Formula; Theory; Remark; Static dielectric constant ε⊥ of the film perpendicular to its plane
ferroelectric orthorhombic HfO₂(110) deposited on RuAl(110); r2SCAN+rVV10; this method missed its lab check; 20.8